## ScRh2Sb (No. 225)
r²SCAN results
energy above the convex hull: 66 meV per atom
atomisation energy per atom: 5.19 eV per atom
Fermi-level density of states: 0.92 per eV per atom
band-structure Sommerfeld coefficient γ_band: 8.68 mJ/(mol K²)
crystal density: 9.36 g/cc
formation enthalpy with spin-orbit coupling: -0.818 eV per atom

## Y3Pd13B2 (No. 191)
r²SCAN results
energy above the convex hull: 84 meV per atom
atomisation energy per atom: 4.94 eV per atom
Fermi-level density of states: 0.34 per eV per atom
band-structure Sommerfeld coefficient γ_band: 14.4 mJ/(mol K²)
crystal density: 9.33 g/cc